Calculated properties

compound & space group & system & functional & remark & conduction band minimum below the vacuum level [eV] \\
\hline
At2 Pb1 & - & 2D slab, 2L, parallel, top-layer At over bottom-layer Pb & r2SCAN+rVV10+SOC & - & 4.27 \\
copper iron tin selenide (Cu₂FeSnSe₄) & I4̄2m, no. 121 & (101) surface plane, terminated by half a plane of Sn over Se, from the bulk band edges & HSE06 & - & 4.69 \\
SrAuP & P63/mmc & (11-20) surface, 6.5 Å film & mTASK & - & 2.58 \\
K2S2O8 & P-1 & (010) surface, ending in O over K, from the bulk band edges & HSE06 & - & 2.00 \\
holmium vanadium oxide (HoVO₄) & I4₁/amd, no. 141 & (110) surface plane, terminated by 2 O over HoV, from the bulk band edges & HSE06 & 4f levels left out & 4.49 \\
indium iridium oxide (In₆IrO₁₂) & R3̄, no. 148 & (0001) surface plane, terminated by 3 O over 3 O and 3 In, from the bulk band edges & r2SCAN & - & 5.75 \\
YBiO2I2 & P4mm & sheet, 1 layer & BEEF-vdW & doubtful & 4.62 \\